DFT results

formula & space group & case & theory & work function [eV] \\
\hline
Nb$_3$Ti & Fm$\bar{3}$m, #225 & (1 1 0) surface plane, 9.2 Å thick layer & DFT-HSE06 & 4.58 \\
La3NiCu3 & C2/m & (100) surface, 10.0 Å film & vdW-DF & 2.49 \\
NbTi$_3$O$_8$ & P2/m, #10 & (0 0 1) surface plane, outermost layer O, subsurface Ti & r²SCAN+U & 5.34 \\
AlPdTi & P6$_3$/mmc, #194 & (10$\bar{1}$1) surface plane, outermost layer Pd, subsurface Ti & DFT-r2SCAN & 4.15 \\
AlY$_2$Ge$_3$ & Pnma, #62 & (0 0 1) surface plane, outermost layer Y, subsurface Ge & DFT-r2SCAN & 4.02 \\
MnCoN$_2$ & I$\bar{4}$2d, #122 & (1 0 2) surface plane & DFT-r2SCAN & 4.59 \\
CoAgTe$_4$ & C2/m, #12 & (2 0 $\bar{1}$) surface plane, outermost layer a half-occupied layer of Ag, subsurface Te & r²SCAN+rVV10 & 4.38 \\
Hf2Zr7N10 & R-3m & (0001) surface & DFT-r2SCAN & 5.75 \\
Pt$_2$MgSi$_2$ & C2/m, #12 & (1 0 0) surface plane, 9.9 Å thick layer & DFT-r2SCAN & 4.25 \\
La2Zn6Ge3 & P-62m & (10-10) surface, 6.6 Å film & DFT (LDA) & 3.43 \\
Zn$_4$P$_6$N$_{12}$S & I$\bar{4}$3m, #217 & (2 1 1) surface plane, outermost layer a half-occupied layer of N, subsurface 2 P & DFT-r2SCAN & 6.23 \\
AlK$_2$F$_6$ & P$\bar{3}$m1, #164 & (10$\bar{1}$0) surface plane, 9.7 Å thick layer & DFT-r2SCAN & 7.75 \\
W$_4$Ti$_3$ & R$\bar{3}$m, #166 & (0001) surface plane, 6.3 Å thick layer & BEEF-vdW & 4.52 \\
MgCa$_3$Sr$_4$ & P4/mmm, #123 & (1 0 1) surface plane, outermost layer Sr, subsurface Sr & DFT-r2SCAN & 2.68 \\
Al$_4$Ir$_5$Hf & P4/mmm, #123 & (1 1 0) surface plane, 8.4 Å thick layer & BEEF-vdW & 4.98 \\
MnP-type PdGe & Pnma, #62 & (1 0 1) surface plane, outermost layer Ge, subsurface Ge and 2 Pd & DFT-r2SCAN & 4.83 \\
BaAuSn3 & I4mm & (001) surface, ending in Ba over Sn & DFT-r2SCAN & 2.02 \\
Ga$_3$IrSc$_3$Ge$_2$ & P$\bar{6}$2m, #189 & (0001) surface plane, outermost layer Sc$_3$Ir, subsurface Ga$_3$Ge$_2$ & DFT-r2SCAN & 4.04 \\
Cu$_3$GeS$_4$ & Pmn2$_1$, #31 & (1 1 0) surface plane & r²SCAN+rVV10 & 5.64 \\
A15 V3Pt & Pm-3n & (111) surface & DFT-r2SCAN & 4.06 \\
Ga$_5$CuTi$_4$ & P4/m, #83 & (1 1 0) surface plane, 13.1 Å thick layer & DFT-r2SCAN & 3.60 \\
La2ZnPtO6 & P21/c & (010) surface, 5.7 Å film & r²SCAN+D3(BJ) & 5.13 \\
Pd$_2$P & Fm$\bar{3}$m, #225 & (1 1 1) surface plane, 13.0 Å thick layer & BEEF-vdW & 4.62 \\
Nb$_2$Ta$_9$ & C2/m, #12 & (1 0 0) surface plane, 7.7 Å thick layer & DFT-PBEsol & 3.99 \\
CeMo2Si2C & P4/mmm & (102) surface & DFT-r2SCAN & 3.90 \\
InIrFeTi & F$\bar{4}$3m, #216 & (1 1 1) surface plane, outermost layer Ti, subsurface Ir & DFT-r2SCAN & 3.52 \\
Pt$_2$ScY & Fm$\bar{3}$m, #225 & (1 1 0) surface plane, 9.5 Å thick layer & DFT-PBEsol & 3.33 \\
FeSi-type ReSi & - & (2 0 1) surface plane & DFT-PBEsol & 4.85 \\
Mo$_4$W$_3$Nb$_2$ & P$\bar{3}$m1, #164 & (11$\bar{2}$0) surface plane, 4.5 Å thick layer & DFT-HSE06 & 4.41 \\
Ba2PdPtIn4 & Amm2 & (010) surface, ending in Ba2PdPtIn4 over Ba2PdPtIn4 & DFT-r2SCAN & 3.51 \\
VNbTi & P4/nmm, #129 & (1 1 0) surface plane, 4.5 Å thick layer & DFT-HSE06 & 4.40 \\
shandite-type In$_2$Ni$_3$S$_2$ & - & (0001) surface plane, outermost layer a half-occupied layer of In, subsurface S & DFT-r2SCAN & 4.75 \\